First-principles data

Compound	Symmetry	Theory	Distance to the convex hull [meV/atom]	Atomisation energy per atom [eV/atom]	Density of states at the Fermi level [per eV per atom]	Bare electronic specific heat coefficient γ [mJ/(mol K²)]	D<sub>calc</sub> [g/cm³]
orthorhombic AgNiY<sub>2</sub>	No. 38	r²SCAN	58	4.23	0.59	5.52	6.39